Calculated properties

## CuZn2F6 (space group P42/mnm)
r2SCAN results
remark: has imaginary modes
largest imaginary phonon frequency: -31 cm^-1
upper limit of the phonon spectrum: 544 cm^-1

## Ag2(NO3)Br (space group Pnma), self-trapped electron
r2SCAN results
remark: By its imaginary polar vibration the perfect crystal would distort at 0 K, and these numbers are for the undistorted form
trapping energy: 0.47 eV
level position below the CBM: 1.54 eV
distortion energy E_dist: 1.07 eV

## BaRu2Ge2 (space group Fddd, no. 70)
vdW-DF-cx results
density of states within about 0.2 eV of the Fermi energy: 0.298 states/eV per atom

## RbCdSbS3 (space group P21/m, no. 11)
r²SCAN+rVV10 results
mean net atomic charge of Rb from Bader analysis: 0.83 e
mean net atomic charge of Cd from Bader analysis: 0.85 e
mean net atomic charge of Sb from Bader analysis: 1.28 e
mean net atomic charge of S from Bader analysis: -0.98 e

## Gd5Au2Sb (space group I4/mcm, no. 140)
r2SCAN results
E_f: -0.81 eV atom⁻¹

## BaCa2(AsO4)2 (space group R-3), holes
HSE06 + SOC results
remark: The holes are so heavy that they may hop rather than move in bands, which the calculation assumes
(S²σ/τ)_max at room temperature: 14 ×10¹⁰ W/(m K² s)
(S²σ/τ)_max at T = 600 K: 14 ×10¹⁰ W/(m K² s)
(S²σ/τ)_max at T = 900 K: 13 ×10¹⁰ W/(m K² s)

## 2H-copper gallium oxide (space group P63/mmc, no. 194), neutral O vacancy, oxygen-rich environment
r2SCAN results
defect formation energy without geometry optimisation: 5.33 eV
ΔM_net: 0.0 μB

## Ca2IrAl3 (space group P63/mmc, no. 194)
r2SCAN results
imaginary part of the dielectric constant due to interband transitions at 3 eV: 12
imaginary part of the dielectric constant due to interband transitions at 5 eV: 6.0

## ZrPdGe (space group Pnma, no. 62)
r2SCAN results
imaginary part of the dielectric constant due to interband transitions at 0.5 eV: 28
imaginary part of the dielectric constant due to interband transitions at 0.75 eV: 26
imaginary part of the dielectric constant due to interband transitions at 1 eV: 35
imaginary part of the dielectric constant due to interband transitions at 1.25 eV: 35
imaginary part of the dielectric constant due to interband transitions at 1.5 eV: 30
imaginary part of the dielectric constant due to interband transitions at 2 eV: 22

## C8H18Cl2N6O4Pt (space group P-1, no. 2)
r²SCAN+rVV10 results
principal component of the electric field gradient at the chlorine site: 19.4 ×10²¹ V/m²
EFG asymmetry (Cl): 0.29
Cl quadrupolar coupling constant CQ (absolute value): 38.3 MHz
highest nuclear quadrupole resonance frequency of chlorine: 19.4 MHz

## SrCuF6 (space group P-1)
r2SCAN results
stiffness coefficient c24: 10.9 GPa
stiffness coefficient c25: -5.0 GPa
stiffness coefficient c26: -4.7 GPa
stiffness coefficient c34: 17.5 GPa
stiffness coefficient c35: -12.0 GPa
stiffness coefficient c36: -1.7 GPa

## La2RhZn3 (space group Pmm2, no. 25)
r2SCAN results
400–700 nm absorption cross section per volume of a sphere in water in the small-particle limit: 22 μm²/μm³
700–1350 nm absorption cross section per volume of a sphere in water in the small-particle limit: 4.4 μm²/μm³

## In2SiO5 (space group Cmcm, no. 63)
r2SCAN results
E_f: -2.09 eV atom⁻¹

## Y3ScO6 (space group R3, no. 146)
PBEsol results
electron effective mass m*: 0.65 m_e

## I-42d ZnGeAs2(110) on P-4m2 AlGaAs2(100) [zincblende (110)]
r²SCAN+rVV10 with dielectric-dependent hybrid r²SCAN band edges results
remark: not checked against measurements
ΔEv (film relative to the substrate): 0.43 eV
ΔEc (film relative to the substrate): -0.45 eV

## Cu2Sc2O5 (100) (space group Pna21, no. 33), O-terminated, with Cu, Sc and O beneath
r2SCAN results
out-of-plane displacement of outer oxygen atoms (positive away from the slab centre): -0.09 Å

## Cu2As2O7 (copper pyroarsenate) (space group C2/m, no. 12)
r²SCAN+U results
remark: not an altermagnet
maximum spin polarization of the current over all directions: 0.00 %
largest altermagnetic band splitting: 0.00 eV
average AM spin splitting: 0.000 eV

## Sc4PdNi2Cu (space group R-3m, no. 166)
vdW-DF-C09 results
V/N: 16.0 Å^3/atom

## Ca3Cr2O8 (calcium chromate(V)) (space group C2, no. 5)
r²SCAN+U results
net magnetic moment μ: 0.15 Bohr magnetons per atom

## M-LiTa3O8 (110), O-terminated, with O beneath, from the bulk band edges
HSE06 results
surface electron affinity χ: 5.20 eV

## GeSi (space group P21)
HSE06 results
calculated min. direct gap: 1.12 eV

## CuAl4As2 (space group R-3m)
r2SCAN results
E_f: -0.30 eV atom⁻¹

## Ag2CdGeSeS3 (space group Cm, no. 8)
r2SCAN results
electron effective mass m*: 0.14 m_e

## tetragonal Ti5Si4(001) on a cubic RbH(100) substrate
r²SCAN+rVV10 results
remark: this method failed a lab check: work of separation
W_sep: 0.91 J/m²